According to r²SCAN, Zn₅HfSc₂ in I4/mmm has a λ at the reflectance dip of 470 nm and a reflectance at the dip of 50 %. At the r²SCAN+rVV10 level, Y₅Te₇ in C2/m shows a cell volume per atom of 33 Å³ per atom. At the r²SCAN level, Ba5Er8Zn4O21 in I4/m shows a largest phonon frequency in the Brillouin zone of 616 cm^-1, a highest LO phonon frequency at Γ of 610 cm^-1, an average phonon frequency ⟨ω⟩ of 274 cm^-1, a Debye temperature from the mean lattice vibrational frequency of 526 K, a largest frequency gap in the phonon band structure of 0 cm^-1 and a zero-point energy of 51.0 meV atom⁻¹. According to r²SCAN, Ti₄CuN₂S in P6̄m2 has a Fermi-level density of states of 0.60 per eV per atom. According to r²SCAN+rVV10, Ge₂S₃ in R3̄ (-1% uniaxial strain along [0001]) has a unit cell dimension a of 6.096 Å, a lattice parameter c of 19.65 Å, a theoretical density of 3.803 g/cm³, an average nearest-neighbour interatomic distance of 2.403 Å, a shortest S–X distance (X in the first shell) of 2.393 Å and a longest center-to-vertex distance in the S coordination polyhedron of 2.443 Å. At the r²SCAN level, Al₆PdSc₂ in P3̄m1 shows a modulus of rigidity (G) of 40.1 GPa, a modulus of elasticity in tension of 106 GPa, a Poisson ratio of 0.32, a theoretical density of 3.76 g/cm³, an incompressibility K of 96.2 GPa and a Ranganathan–Ostoja-Starzewski anisotropy index of 0.74. At the vdW-DF-cx level, the Pt_Rh defect in In₃Rh₂Hf₃ in P6̄2m (1 in 6) (remark: doubtful: it includes the strain energy of another functional's geometry) shows a substitution energy of -0.4 eV. At the r²SCAN level, Ra3Os2O9 in R-3m shows an energy above the convex hull of 0.0 meV atom⁻¹, a cohesive energy of 5.35 eV per atom, a theoretical density of 9.66 g/cm³ and a SOC-corrected formation energy of -2.056 eV per atom. At the r²SCAN level, Al₂Ga₂GeO₈ in C2/m (at 300 K) shows an upper cut-off frequency enclosing 50% of the integrated spectral thermal conductivity κ(ω) for 100 nm grains of 135 cm^-1 and an upper cut-off frequency enclosing 90% of the integrated spectral thermal conductivity κ(ω) for 100 nm grains of 317 cm^-1. According to r²SCAN, Ga₂H₃P₃O₉ in P6₃/m (at 600 K) has a median heat-carrier speed in the most thermally conductive direction of 2.6 km s⁻¹ and a median heat-carrier lifetime in the most thermally conductive direction of 1.8 ps. According to HSE06, Co₃Ta₂TiSi₂P in Imm2 has a calculated band gap Eg of 1.9 eV. According to r²SCAN, MgNi2Zn3 in P6/mmm has an average Mg Bader charge of 1.58 e, an average Ni Bader charge of -0.67 e and an average Zn Bader charge of -0.08 e. According to r²SCAN, HfCaNa₂Se₄ in P2/m has a Hf NQCC (absolute value) of 1276 MHz and a highest pure quadrupole resonance frequency of hafnium of 273 MHz. At the r²SCAN with HSE06 band edges level, F on O's site in witherite (BaCO3) in Pnma (site 8d at 0.08 0.04 0.82) shows an ε(0/+1) − Ev of 3.37 eV, an Ec − ε(0/+1) of 2.90 eV, an ε(-1/0) − Ev of 3.69 eV and an Ec − ε(-1/0) of 2.58 eV. According to r²SCAN, MoCr2Pt9 in P4/mmm has a formation enthalpy of -0.3 eV per atom. According to r²SCAN, Co₂YP₂ in I4/mmm has a theoretical density of 6.49 g/cm³, a decomposition energy ΔEd (compound minus competing phases) of -2 meV atom⁻¹, a cohesive energy of 5.10 eV per atom and a DOS at the Fermi level of 0.29 per eV per atom. At the optB86b-vdW level, TiTaSe in P4/nmm shows an interlayer slip barrier per unit area of 8.32 meV Å⁻² and an interlayer sliding barrier (at the harder gap if there are two) of 8.32 meV Å⁻². At the HSE06 level, Mg₂K₃F₇ in I4/mmm shows a calculated band gap Eg of 9.0 eV. According to HSE06+SOC, conduction electrons in HgGeS in Pmmn has a Seebeck coefficient at 900 K and a carrier concentration of 1e+18 cm⁻³ of -10 uV/K, a Seebeck coefficient at 900 K and a carrier concentration of 1e+19 cm⁻³ of -12 uV/K, a Seebeck coefficient at 900 K and a carrier concentration of 1e+20 cm⁻³ of -27 uV/K and a Seebeck coefficient at 900 K and a carrier concentration of 1e+21 cm⁻³ of -77 uV/K. According to r²SCAN with HSE06 band edges, V on Mg's site in wurtzite-derived Mg2SbN3 in Cmc21 (remark: further charges may be stable) has a PL FWHM (300 K, hole capture, initial charge +1) of 0.49 eV. At the r²SCAN+rVV10 level, In₅Ba₂P₅ in Pnma shows an average electron effective mass of 0.49 m0. At the HSE06, on the structure from r²SCAN+U level, VTa₂O₆ in P4₂/mnm shows an ε_inf of 5.55. According to r²SCAN+U, VTi₂MgO₆ in R3 (at 300 K) has a frequency at 50% cumulative lattice thermal conductivity of 103 cm^-1 and a frequency at 90% cumulative lattice thermal conductivity of 225 cm^-1. According to r²SCAN, the (213̄0) surface of Al₃IrZr₂ in P6₃/mmc has a work function φ of 3.9 eV.